Calculated properties

| Formula | Symmetry | Case | Functional | Remark | S at carrier concentration 1e+18 cm⁻³ and T = 600 K [μV K⁻¹] | S at carrier concentration 1e+19 cm⁻³ and T = 600 K [μV K⁻¹] | S at carrier concentration 1e+20 cm⁻³ and T = 600 K [μV K⁻¹] | S at carrier concentration 1e+21 cm⁻³ and T = 600 K [μV K⁻¹] |
|---|---|---|---|---|---|---|---|---|
| CdHgS₂ | P3m1 | hole carriers | r²SCAN with spin–orbit coupling | The undoped crystal's own electrons and holes change the coefficient by 10 μV/K or more up to 10¹⁸ per cm³ at 600 K and up to 10¹⁹ at 900 K, and the second set's often at heavier doping and lower temperature too. Those values, of which some even have their sign reversed, hang on the gap, and on giving electrons and holes the same relaxation time. r2SCAN usually makes a gap too narrow. HSE06 gives these bands a gap of 1.17 eV | 593 | 454 | 262 | 109 |
| BaCaGe | Pnma | conduction electrons | r²SCAN with spin–orbit coupling | The undoped crystal's own electrons and holes change the coefficient by 10 μV/K or more up to 10¹⁸ per cm³ at 600 K and up to 10¹⁹ at 900 K, and the second set's often at heavier doping and lower temperature too. Those values hang on the gap, and on giving electrons and holes the same relaxation time. r2SCAN usually makes a gap too narrow. HSE06 gives these bands a gap of 0.68 eV | -374 | -277 | -126 | -61 |